| Compound | Symmetry | Functional | Result |
|---|---|---|---|
| EuRb₄Br₆ | R3̄c, no. 167 | r2SCAN+rVV10 shifted to the HSE06 gap | refractive index at 589 nm (across c) 1.65; refractive index at 589 nm (along c) 1.66 |
| NpPdBr₆ | C2/m, no. 12 | r2SCAN+rVV10 shifted to the HSE06 gap | refractive index at 589 nm (along b) 2.38; refractive index at 589 nm (at 21° from c) 2.45; refractive index at 589 nm (at 54° from a) 2.50 |
| CrGd₂SbO₇ | Imma, no. 74 | r2SCAN+U shifted to the HSE06 gap | refractive index at 589 nm (along a) 2.09; refractive index at 589 nm (along b) 2.04; refractive index at 589 nm (along c) 2.05 |
| IrLaF₆ | P3̄1c, no. 163 | r2SCAN shifted to the HSE06 gap | refractive index at 589 nm (across c) 1.61; refractive index at 589 nm (along c) 1.63 |
| Pa₂BaLi₂O₇ | I4/mmm, no. 139 | r2SCAN shifted to the HSE06 gap | refractive index at 589 nm (across c) 1.94; refractive index at 589 nm (along c) 1.99 |
| dichloroquinacridone (C₂₀H₁₀Cl₂N₂O₂) | P1̄, no. 2 | r2SCAN+rVV10 shifted to the HSE06 gap | refractive index at 589 nm (at 34° from a) 1.60; refractive index at 589 nm (at 54° from c) 2.63; refractive index at 589 nm (at 37° from c) 2.77 |
| C8H14Br2N2O2 | P21/c | r2SCAN+rVV10 shifted to the HSE06 gap | refractive index at 589 nm (along b) 1.61; refractive index at 589 nm (at 37° from c) 1.65; refractive index at 589 nm (at 19° from a) 1.79 |
| Rb3Ho3ThTe8 | R-3m | r2SCAN+rVV10 shifted to the HSE06 gap | refractive index at 589 nm (across c) 2.98; refractive index at 589 nm (along c) 2.57 |